Computed values

Within r2SCAN with HSE06 band edges, a carbon atom occupying an oxygen lattice site (C_O) in triclinic W₂La₂O₉ (site 2i at 0.49 0.15 0.72) (remark: further charges may be stable) is found to have a zero-phonon line for hole capture in charge state +2 of 2.41 eV and a reorganisation energy λ for hole capture by a centre of charge +2 of 1.71 eV. Cr2USe6 (space group C2/m) was studied in r2SCAN+rVV10, where its V_zz at the Cr nucleus equals 1.26 ×10²¹ V/m², its η of the EFG at Cr equals 0.22, its magnitude of the Cr quadrupole coupling constant equals 4.58 MHz and its highest-frequency Cr NQR line equals 2.31 MHz. Zr₃SbN (space group No. 63) was studied in r²SCAN, where its reflectivity (450 nm) equals 44 %, its reflectivity (550 nm) equals 52 %, its reflectivity (633 nm) equals 56 % and its reflectivity (650 nm) equals 57 %. PbGaFe (space group No. 216) was studied in vdW-DF-cx (remark: not the ground state), where its C12 equals 46.56 GPa, its C44 equals 18.61 GPa, its highest spin magnetic moment among all atomic sites equals 2.187 μB, its Poisson's ratio (Hill) equals 0.347, its longitudinal sound velocity v_l (polycrystalline) equals 3.273 km/s and its transverse elastic wave velocity in the polycrystal equals 1.586 km/s.